First-principles data

Task: estimate the DFT-r2SCAN result for Na<sub>2</sub>AcNpO<sub>6</sub> (P2<sub>1</sub>/c, monoclinic).
Answer: field gradient Vzz (Na) -0.88 ×10²¹ V/m², field gradient's asymmetry (Na) 0.31, quadrupole coupling size (Na) 2.22 MHz, highest NQR line (Na) 1.13 MHz, field gradient Vzz (Ac) -29.1 ×10²¹ V/m² and field gradient's asymmetry (Ac) 0.70

Q: What does r²SCAN+rVV10 give for LiAgSnCl<sub>4</sub> (Imma, orthorhombic)?
A: The field gradient Vzz (Sn) is -2.59 ×10²¹ V/m² and the field gradient's asymmetry (Sn) is 0.17.